{"compound": "Nb", "method": "SCAN", "cell volume V [Å³]": 35.68, "number of atoms in the cell": 2, "volume per atom [Å³]": 17.84}
{"compound": "tetragonal CoGeS₃", "space_group": "I4₁/amd", "method": "r²SCAN", "volume of the unit cell (Z = 16) [Å³]": 1770, "volume per atom [Å³]": 22.13}
{"compound": "orthorhombic La₄SbAs₂S", "space_group": "Imma", "method": "r²SCAN+rVV10", "unit cell volume [Å³]": 953.0, "number of atoms in the cell": 32}
{"compound": "monoclinic Ag₂Ni₃Sn₂", "space_group": "C2/m", "method": "rSCAN", "unit cell volume (Z = 2) [Å³]": 238.1, "volume per atom [Å³]": 17.01}